Calculated properties

Crystal	Space group	Method	Result
TlBi2Cl7	P-1	r2SCAN+rVV10 and r2SCAN	electron Fröhlich coupling constant 6.77; Fröhlich coupling constant α for holes 7.49; averaged LO-phonon energy E_LO 22 meV
Rb2Hg3Br8	C2/m	r2SCAN+rVV10	shortest Hg–Br bond length 2.47 Å; shortest Rb–Br bond length 3.41 Å